{"formula": "Ba2Pd3AuGe4", "sg": "P-4m2", "xc": "r2SCAN", "bare Drude plasma energy [eV]": 4.34, "minimum unscreened ħω_p over polarizations [eV]": 2.52, "lowest plasmon frequency [eV]": 12.17, "plasmonic figure of merit −ε′/ε″ at 633 nm": 0.78, "opaque-surface solar absorptance α_sol [%]": 37, "T_lum (film thickness 10 nm) [%]": 41}
{"formula": "CaGaZn2", "sg": "No. 38", "xc": "r2SCAN", "bare Drude plasma energy [eV]": 4.34, "minimum unscreened ħω_p over polarizations [eV]": 3.73, "lowest plasmon frequency [eV]": 12.49, "plasmonic figure of merit −ε′/ε″ at 633 nm": 0.40, "opaque-surface solar absorptance α_sol [%]": 36, "T_lum (film thickness 10 nm) [%]": 19}